DFT results

When tetragonal intermetallic NbRh3Ga2 (space group P4/mmm, tetragonal) is calculated with r2SCAN, the maximum phonon energy is 32 meV.

When hcp Re (space group P63/mmc) is calculated with PBEsol + SOC, the maximum phonon energy is 25 meV.

When hexagonal ordered Ba0.5Sr0.5GaGe (space group P6_3/mmc, hexagonal) is calculated with r2SCAN, the maximum phonon energy is 30 meV.

When Ni3PtSi4 (space group P21/m) is calculated with r2SCAN, the maximum phonon energy is 54 meV.

We ran r2SCAN on Co2Al2Si (space group P-3m1) and found that its maximum phonon energy is 52 meV.

We ran r2SCAN on hexagonal zirconium germanide Zr5Ge3 (space group P6_3/mcm, hexagonal) and found that its maximum phonon energy is 37 meV.

We ran PBEsol on HSE06 bands on n-type carriers in cubic Mg2GeO4 (space group Fd-3m, cubic) and found that its maximum phonon energy is 100 meV.